## delafossite CuFeO2
harmonic phonons (r²SCAN+U, with PBEsol+U's Born charges) results
vibrational heat capacity C_v at 298 K from r2SCAN+U harmonic phonons: 78.8 J/(mol K)
expt.: heat capacity 19.13 cal/(mol K) (298 K)